Simulation summary

Formula & Symmetry & Method & Result \\
\hline
trigonal Bi4As2Se3 & P-3m1, No. 164 & HSE06+D3 & unit cell volume (9 atoms) 237.4 Å³ \\
FeB-type titanium monosilicide & Pnma, No. 62 & PET-MAD-S 1.6 (machine-learned potential) & cell volume 118.6 Å³; number of atoms in the cell 8 \\
Tb6Cr16GeSi6 & Fm-3m & DFT (PBE) & cell volume 1855 Å³; number of atoms in the cell 116 \\
orthorhombic Y7Rh2Te2 & Imm2, No. 44 & r2SCAN meta-GGA & cell volume 595.3 Å³; number of formula units Z 2 \\